Computed values

Compound	Space group	System	Functional	Remark	Lattice constant b [angstrom]
CaAuF5	P-1, #2	+1% biaxial strain in the (001) plane	DFT (r2SCAN)	doubtful: two programs disagree under PBEsol	5.135
V6CrMn	Cmmm, #65	at 5 GPa	DFT (r2SCAN)	doubtful	8.028